{"formula": "α-cristobalite silica", "xc": "BKS (force field)", "unit cell volume (12 atoms) [Å³]": 158.1, "volume per atom [Å³]": 13.18}
{"formula": "tetragonal GeS₄Th", "sg": "No. 88", "xc": "r2SCAN+rVV10", "conventional cell volume (24 atoms) [Å³]": 536.6}
{"formula": "FeBi2F8", "sg": "C2/m", "xc": "HSE06", "unit cell volume (Z = 2) [Å³]": 328.9}
{"formula": "cubic GaIr₂V", "sg": "No. 225", "xc": "PET-OMat-S (machine-learned potential)", "volume of the conventional unit cell [Å³]": 228.6, "number of formula units Z": 4}
{"formula": "hexagonal As₄CaCo₃Rh₃", "sg": "No. 187", "xc": "r2SCAN", "volume of the unit cell [Å³]": 162.2, "number of formula units Z": 1}
{"formula": "trigonal Ge₇Pb₂Si₃", "sg": "No. 156", "xc": "HISS", "unit-cell volume [Å³]": 290.3, "number of atoms in the cell": 12}
{"formula": "tetragonal CsPb₄Pt", "sg": "No. 125", "xc": "PBE", "unit cell volume (12 atoms) [Å³]": 442.4, "volume per atom [Å³]": 36.87}
{"formula": "hexagonal B₄Ir₃Li", "sg": "No. 176", "xc": "r2SCAN", "unit cell volume [Å³]": 164.6, "number of atoms in the cell": 16}
{"formula": "Ga4PBi2Sb", "sg": "R3m", "xc": "HSE06", "volume of the conventional unit cell (hexagonal axes) [Å³]": 676.2, "number of formula units Z": 3}
{"formula": "orthorhombic Mo₄N₅Y", "sg": "No. 57", "xc": "r2SCAN", "cell volume V (40 atoms) [Å³]": 494.8}
{"formula": "trigonal Cs₃F₂I", "sg": "No. 164", "xc": "r2SCAN", "cell volume V (6 atoms) [Å³]": 210.7}
{"formula": "orthorhombic Mg₅S₃SeTe", "sg": "No. 44", "xc": "r2SCAN", "unit-cell volume [Å³]": 504.6, "number of formula units Z": 2, "volume per atom [Å³]": 25.23}